Calculated properties

[r2SCANh] Ag16AuB15O32 in P1, no. 1: unit cell volume (Z = 1) = 912.0 Å³
[r2SCAN] niobium(V) oxide (Nb2O5) in P4/n, no. 85: cell volume = 198.0 Å³, number of atoms in the cell = 14
[HSEsol] ordered Mg0.6Zn0.2Cd0.2 in Cm, no. 8: unit cell volume = 207.4 Å³, number of atoms in the cell = 10, volume per atom = 20.74 Å³
[GFN1-xTB (tight binding)] AlB5N4P2 in P3m1, no. 156: volume of the conventional unit cell = 126.8 Å³, number of formula units Z = 1
[EAM (force field)] Pt7Ag in Fm-3m: cell volume V (Z = 4) = 481.2 Å³
[PET-OMat-S (machine-learned potential)] SiSn in P63mc: volume of the conventional unit cell (4 atoms) = 112.0 Å³
[r2SCAN] Ni5PbGe in P4/mmm, no. 123: unit cell volume = 92.52 Å³, number of atoms in the cell = 7, volume per atom = 13.22 Å³
[PET-OMAD-S (machine-learned potential)] LiSnNO in Pmmn: cell volume V (Z = 2) = 85.25 Å³, volume per atom = 10.66 Å³
[r2SCAN] ordered CsHg0.5Cd0.5F3 in Fm-3m, no. 225: unit cell volume = 743.6 Å³, number of atoms in the cell = 40
[PBEsol] PbPtCo2O4 in P2/m, no. 10: unit cell volume = 90.27 Å³, number of formula units Z = 1
[MACE-MPA-0 (machine-learned potential)] Ta3W2C5 in R-3m, no. 166: cell volume (hexagonal axes, 30 atoms) = 326.6 Å³
[r2SCAN+D3(BJ)] KNa2Cl3 in Immm: cell volume = 294.5 Å³, number of atoms in the cell = 12, volume per atom = 24.54 Å³